| Formula | Symmetry | System | Theory | Remark | Energy relative to the Cm order [meV/atom] |
|---|---|---|---|---|---|
| Sn2BiSbTe5 | P1 | P1 order with 33% unlike pairs | Hartree-Fock | doubtful: it includes the strain energy of another functional's geometry | 20.80 |